DFT results

| Crystal | Space group | Method | Remark | Result |
|---|---|---|---|---|
| rutile SnO2 | P42/mnm | AM05 | - | unit-cell volume 75.68 Å³; number of atoms in the cell 6 |
| PbSi2N4 | Imma | GFN1-xTB (tight binding) | - | unit-cell volume 297.6 Å³; number of formula units Z 4 |
| rock-salt ClCu | - | B3LYP | - | cell volume (8 atoms) 145.8 Å³ |
| C2K2 | Pnma | r²SCAN | - | conventional cell volume (16 atoms) 381.4 Å³ |
| Cu3Pt | I4/mmm | PET-OMAD-S (machine-learned potential) | - | cell volume V (Z = 4) 197.2 Å³ |
| AsB5N2P2 | Cm | PBEsol | - | cell volume 188.3 Å³; number of formula units Z 2 |
| C28H16Cu2FeN12 | P-1 | r²SCAN+rVV10 | - | volume of the conventional unit cell 648.4 Å³; number of formula units Z 1; volume per atom 10.99 Å³ |
| Ag2AlAuF6 | C2/m | r²SCAN | - | unit cell volume 270.6 Å³; number of atoms in the cell 20 |
| Nb2Pt3S8 | P-3m1 | rVV10 | - | unit cell volume 332.2 Å³; number of formula units Z 1; volume per atom 25.55 Å³ |
| GeLaMnO5 | Pbam | r²SCAN+U | - | cell volume (Z = 4) 391.7 Å³ |
| anatase HfO2 | - | PBE | - | unit cell volume 172.0 Å³; number of formula units Z 4; volume per atom 14.33 Å³ |
| Be2Mg3SSe4 | I-4m2 | PET-MAD-S 1.6 (machine-learned potential) | - | volume of the conventional unit cell 433.1 Å³; number of formula units Z 2 |
| I2Pb3S2 | C2/m | PBEsol | - | unit-cell volume 472.7 Å³; number of formula units Z 2 |
| V3MoB4 | Pm | r²SCAN | - | volume of the unit cell (Z = 1) 74.73 Å³ |
| AuBi | Pmma | r²SCAN+D3(BJ) | - | volume of the conventional unit cell (Z = 4) 195.4 Å³; volume per atom 24.42 Å³ |
| MoW3 | Fm-3m | EAM (force field) | - | volume of the unit cell (16 atoms) 254.3 Å³ |
| Zr4N3O | Cmmm | r²SCAN | - | volume of the unit cell (Z = 2) 193.7 Å³ |
| Ba5LaSi6 | Pnma | r²SCAN | - | unit cell volume (Z = 4) 1531 Å³ |
| Au8CoCu | Cmmm | HSEsol | not the ground state; doubtful | cell volume V 320.8 Å³; number of formula units Z 2 |
| MnSn3 | Cmce | r²SCAN | - | unit cell volume (Z = 8) 771.5 Å³ |
| Ag2Cd2Cl3I3 | Cm | PBEsol | - | cell volume V 582.9 Å³; number of atoms in the cell 20 |
| AlB2-type Si2Y | - | PET-MAD-S 1.6 (machine-learned potential) | - | volume of the unit cell (3 atoms) 57.55 Å³ |
| CCaTi | Cmcm | r²SCAN | - | cell volume V 2065 Å³; number of atoms in the cell 96; volume per atom 21.51 Å³ |
| HgMgSe2 | R-3m | r²SCAN | - | volume of the conventional unit cell (hexagonal axes) 337.8 Å³; number of atoms in the cell 12 |
| CdHg3Se4 | P-43m | PET-OMAD-S+D3(BJ) (machine-learned potential) | - | unit cell volume 221.8 Å³; number of formula units Z 1 |
| AlNbO6Pb2 | Amm2 | LDA | - | conventional cell volume (Z = 2) 237.5 Å³ |
| MnNi4Pt2 | C2/m | PBEsol | - | unit cell volume (Z = 2) 171.1 Å³ |
| Al2Nb3 | P4/mbm | r²SCAN | - | cell volume 170.7 Å³; number of formula units Z 2 |
| BePt2 | I4/mmm | PBEsol | - | conventional cell volume 74.88 Å³; number of formula units Z 2; volume per atom 12.48 Å³ |
| Ag2SnZn | P4/mmm | r²SCAN | - | cell volume V 73.84 Å³; number of atoms in the cell 4 |
| NaLuO2 | R-3m | r²SCAN | - | cell volume (hexagonal axes, 12 atoms) 156.6 Å³; volume per atom 13.05 Å³ |
| AuBaMg2Zn | I4mm | PBEsol | - | volume of the unit cell 247.2 Å³; number of formula units Z 2 |